Simulation summary

[r2SCAN] V5SiB2 in No. 140: TCR at room temperature = 0.45 % per K, ρ(77 K) = 1.2 uOhm cm, resistivity of a 8 nm nanowire along the most favorable of the three axes at room temperature = 39 uOhm cm, current-weighted average electron MFP ⟨ℓ⟩ at room temperature = 7.9 nm, Drude relaxation time at room temperature = 22 fs, electron thermal conductivity ke at room temperature (WF law) = 32 W/(m·K)
[PBEsol+SOC] BaZn2Sn2 in No. 129: TCR at room temperature = 0.34 % per K, ρ(77 K) = 4.6 uOhm cm, resistivity of a 8 nm nanowire along the most favorable of the three axes at room temperature = 38 uOhm cm, current-weighted average electron MFP ⟨ℓ⟩ at room temperature = 11 nm, Drude relaxation time at room temperature = 11 fs, electron thermal conductivity ke at room temperature (WF law) = 34 W/(m·K)
[r2SCAN] hcp Re in P63/mmc: TCR at room temperature = 0.35 % per K, ρ(77 K) = 2.6 uOhm cm, resistivity of a 8 nm nanowire along the most favorable of the three axes at room temperature = 18 uOhm cm, current-weighted average electron MFP ⟨ℓ⟩ at room temperature = 4.8 nm, Drude relaxation time at room temperature = 5.5 fs, electron thermal conductivity ke at room temperature (WF law) = 49 W/(m·K)
[PBEsol+SOC] CaF2-type platinum dialuminide: TCR at room temperature = 0.38 % per K, ρ(77 K) = 1.1 uOhm cm, resistivity of a 8 nm nanowire along the most favorable of the three axes at room temperature = 18 uOhm cm, current-weighted average electron MFP ⟨ℓ⟩ at room temperature = 12 nm, Drude relaxation time at room temperature = 11 fs, electron thermal conductivity ke at room temperature (WF law) = 96 W/(m·K)
[r2SCAN] Sc3AlN in No. 221: TCR at room temperature = 0.42 % per K, ρ(77 K) = 1.7 uOhm cm, resistivity of a 8 nm nanowire along the most favorable of the three axes at room temperature = 55 uOhm cm, current-weighted average electron MFP ⟨ℓ⟩ at room temperature = 8.8 nm, Drude relaxation time at room temperature = 23 fs, electron thermal conductivity ke at room temperature (WF law) = 33 W/(m·K)